compound	space group	system	theory	result
monoclinic TlH₆As₃O₁₁	C2/m	-	r2SCAN meta-GGA	Bader volume averaged over Tl sites 33.0 Å^3; Bader volume averaged over H sites 1.4 Å^3; Bader volume averaged over As sites 7.3 Å^3; Bader volume averaged over O sites 16.8 Å^3
Ni8Ge2As	C2/m	-	r2SCAN meta-GGA	As quadrupolar coupling constant C_Q (absolute value) 44.8 MHz; highest ν_NQR(As) 22.6 MHz
arsenic (0001) [R3̄m] on top of Ti₆O (0001) [P3̄1c]	-	-	r2SCAN+rVV10	ideal work of separation (W_sep) 2.89 J/m^2; shortest film–substrate distance 2.56 Å; ΔΦ (As relative to Ti₆O) -0.01 eV
monoclinic chromium tin fluoride Cr₂SnF₈	P2/c	-	r2SCAN meta-GGA	bulk modulus B_0 36 GPa
cubic barium protactinium vanadium oxide Ba₄Pa₃VO₁₂	Im3̄m	-	r2SCAN meta-GGA	volume-normalised absorption cross-section of a small spherical particle in water over 400–700 nm 4.3 μm²/μm³; volume-normalised absorption cross-section of a small spherical particle in water over 700–1350 nm 0.88 μm²/μm³
hexagonal hafnium rhodium antimonide Hf₆RhSb₂	P6̄2m	-	r2SCAN meta-GGA	450 nm reflectance 49 %; 550 nm reflectance 51 %; 633 nm reflectance 57 %; 650 nm reflectance 58 %
zirconium disulfide (0001) [P3̄m1] on top of ThCu₂P₂ (0001) [P3̄m1]	-	-	r2SCAN+rVV10	ideal work of separation (W_sep) 0.57 J/m^2; shortest film–substrate distance 2.42 Å; interfacial dipole energy 0.99 eV
orthorhombic silver bismuth ruthenium oxide AgBi₂RuO₈	Cmmm	-	r2SCAN meta-GGA	per-atom electron population of the occupied Ag(4d) states 9.3; E_F-referenced center of mass of the occupied Ag 4d partial DOS -3.35 eV; per-atom electron population of the occupied Bi(6s) states 1.3; E_F-referenced center of mass of the occupied Bi 6s partial DOS -9.42 eV; per-atom electron population of the occupied Bi(6p) states 1.1; E_F-referenced center of mass of the occupied Bi 6p partial DOS -5.09 eV
rhombohedral NaBO₂ (sodium metaborate)	R3̄c	at 300 K	r2SCAN meta-GGA	lattice thermal conductivity 1.2 W m⁻¹ K⁻¹; polycrystalline lattice thermal conductivity (100 nm grain size) 1.2 W m⁻¹ K⁻¹; lattice thermal diffusivity 0.50 mm²/s; ρc_v 2.49 MJ/(m³ K)
monoclinic NiSeO₂	Pm	-	r2SCAN+U	enthalpy of formation -0.7 eV/atom
hexagonal Ta-Zr-Ga-Bi compound Ta₃Zr₃GaBi₂	P6̄2m	-	MACE-MPA-0 (machine-learned potential)	bulk modulus B_0 114 GPa
InAsSb (Sb fraction 0.889)	F4̄3m	random solid solution	r2SCAN+rVV10	enthalpy of formation -0.2 eV/atom
rhombohedral InFBrI	R3m	-	HSE06+D3	frequency of the lowest Γ-point optical mode (negative values denote imaginary frequencies) 40.01 cm-1
SrCuTe0.733S0.267F	P4/nmm	random alloy	HSE06 hybrid DFT	theoretical energy band gap 2.5 eV
Ca2PdAuN	P4/mmm	-	r2SCAN meta-GGA	absolute local spin moment on Pd including SOC 0.19 μ_B; absolute local spin moment on N including SOC 0.20 μ_B
rhombohedral potassium yttrium sulfide KYS₂	R3̄m	p-type carriers	HSE06 with spin–orbit coupling	thermopower at 600 K for a doping level of 1e+18 cm⁻³ 640 μV K⁻¹; thermopower at 600 K for a doping level of 1e+19 cm⁻³ 442 μV K⁻¹; thermopower at 600 K for a doping level of 1e+20 cm⁻³ 255 μV K⁻¹; thermopower at 600 K for a doping level of 1e+21 cm⁻³ 104 μV K⁻¹